Computed values

* CdAlSbS in Pmn21, orthorhombic: DD-RSH-CAM with spin-orbit coupling calculated excess of the smallest direct bandgap over the fundamental bandgap at the DD-RSH-CAM level 0.00 eV
* Gd5Ge3C in P63/mcm, hexagonal: DFT-r2SCAN D_calc 8.06 g/cm3, energy above the convex hull of competing phases 39 meV atom⁻¹, cohesive energy 5.14 eV per atom, DOS at the Fermi level 0.63 per eV per atom